With r²SCAN, we obtain for Ti<sub>2</sub>NiIr<sub>2</sub>AuAl<sub>2</sub> [P-4m2] a unit cell volume (8 atoms) of 114.9 Å³. With r²SCAN+rVV10, we obtain for Hg<sub>2</sub>OS [P1] a unit cell volume (16 atoms) of 333.0 Å³ and a volume per atom of 20.81 Å³. With GGA-PBEsol, we obtain for Pb<sub>2</sub>Zn<sub>3</sub>S<sub>2</sub>Se<sub>3</sub> [R3m] a unit cell volume (hexagonal axes) of 777.9 Å³ and a number of atoms in the cell of 30. Calculations on Pt<sub>3</sub>Ga [I4/mmm] with r²SCAN yield a unit cell volume (8 atoms) of 120.6 Å³.